- Hf3Rh2In3 [P-62m], Fe substitutional on Rh (Fe_Rh), 1 in 6: GAM (remark: doubtful) substitution energy 1.65 eV
- In6Al7 [R-3m], Hg substitutional on In (Hg_In) (16-fold site), 1 in 24: SG4 (remark: doubtful) substitution energy 0.17 eV